{"formula": "CaLa2YIr", "sg": "P4/mmm", "xc": "DFT (r2SCAN)", "NN La–Ir separation [Å]": 2.83, "NN Y–Ir separation [Å]": 2.83, "NN Ca–Y separation [Å]": 4.00}
{"formula": "Zn2MnTe3", "sg": "Cc", "xc": "r2SCAN+rVV10", "NN Zn–Te separation [Å]": 2.64, "NN Mn–Te separation [Å]": 2.70}
{"formula": "BaAu4In2", "sg": "I4/mmm", "xc": "DFT (r2SCAN)", "NN Au–Au separation [Å]": 2.80, "NN In–In separation [Å]": 2.95, "NN Ba–Au separation [Å]": 3.19}
{"formula": "YInWO6", "sg": "P42nm", "xc": "DFT (r2SCAN)", "NN W–O separation [Å]": 1.90, "NN In–O separation [Å]": 2.15, "NN Y–O separation [Å]": 2.21}
{"formula": "Mn2CrGeS6", "sg": "R3", "xc": "DFT (r2SCAN)", "NN Cr–S separation [Å]": 2.40, "NN Mn–S separation [Å]": 2.42, "NN Ge–S separation [Å]": 2.46}
{"formula": "C18H14O", "sg": "P21", "xc": "r2SCAN+rVV10", "NN H–O separation [Å]": 0.99, "NN C–H separation [Å]": 1.07, "NN C–C separation [Å]": 1.21}
{"formula": "K2PaTaO6", "sg": "P4mm", "xc": "DFT (r2SCAN)", "NN Ta–O separation [Å]": 1.83, "NN Pa–O separation [Å]": 2.15, "NN K–O separation [Å]": 2.91}
{"formula": "V6Cr2Al", "sg": "C2/m", "xc": "DFT (r2SCAN)", "NN V–V separation [Å]": 2.49, "NN V–Cr separation [Å]": 2.51, "NN V–Al separation [Å]": 2.63}
{"formula": "BiAm3Sn4O14", "sg": "R-3m", "xc": "DFT (r2SCAN)", "NN Sn–O separation [Å]": 2.06, "NN Am–O separation [Å]": 2.29, "NN Bi–O separation [Å]": 2.31}
{"formula": "Cu8Zn7Mo12O48", "sg": "P1", "xc": "r2SCAN+U", "NN Mo–O separation [Å]": 1.73, "NN Cu–O separation [Å]": 1.93, "NN Zn–O separation [Å]": 2.02}
{"formula": "K2SiN2", "sg": "Ibam", "xc": "DFT (r2SCAN)", "NN Si–N separation [Å]": 1.78, "NN K–N separation [Å]": 2.80}
{"formula": "C8H24AuIP2", "sg": "Cmcm", "xc": "r2SCAN+rVV10", "NN C–H separation [Å]": 1.09, "NN C–P separation [Å]": 1.80, "NN Au–C separation [Å]": 2.10, "NN H–I separation [Å]": 2.91}
{"formula": "ScNb3In2C2", "sg": "P3m1", "xc": "DFT (r2SCAN)", "NN Nb–C separation [Å]": 2.19, "NN Sc–C separation [Å]": 2.25, "NN Nb–In separation [Å]": 3.04}
{"formula": "Sc8PTe3Se3", "sg": "R-3m", "xc": "DFT (r2SCAN)", "NN Sc–P separation [Å]": 2.55, "NN Sc–Se separation [Å]": 2.66, "NN Sc–Te separation [Å]": 2.93}
{"formula": "Ag3NpS4", "sg": "P2/c", "xc": "DFT (r2SCAN)", "NN Ag–S separation [Å]": 2.61, "NN Np–S separation [Å]": 2.64}
{"formula": "TiRhPtCu", "sg": "F-43m", "xc": "DFT (r2SCAN)", "NN Rh–Cu separation [Å]": 2.62, "NN Ti–Pt separation [Å]": 2.62, "NN Ti–Rh separation [Å]": 2.62}